At the DFT (r2SCAN) level, ScAl2N3 (I-4m2) (at 2.5 GPa) shows a lowest optical-branch frequency at the BZ center (negative for an imaginary mode) of 216.7 cm^-1, an average lattice thermal conductivity at room temperature of 100.8 W m⁻¹ K⁻¹, a lattice thermal conductivity perpendicular to the c axis at room temperature of 125.9 W m⁻¹ K⁻¹ and an average lattice thermal conductivity of the isotopically pure crystal at room temperature of 100.9 W m⁻¹ K⁻¹.
According to DFT-PBEsol, Ca$_2$SF$_2$ (#164) (+4.5% shear strain between [0001] and [1-100]) has a lowest optical-branch frequency at the BZ center (negative for an imaginary mode) of 147.0 cm^-1, a direction-averaged optical dielectric constant of 3.452 and a mean long-wavelength refractive index of 1.858.
At the DFT-PBEsol level, Ir2RhAl3 (Cmmm) (+1% biaxial strain in the (001) plane) shows a lowest optical-branch frequency at the BZ center (negative for an imaginary mode) of 107.6 cm^-1.
According to HSE06+D3(BJ), pyrophyllite dehydroxylate (Al$_2$Si$_4$O$_{11}$) (-0.75% uniaxial strain along [010]) has a lowest optical-branch frequency at the BZ center (negative for an imaginary mode) of 70.64 cm^-1.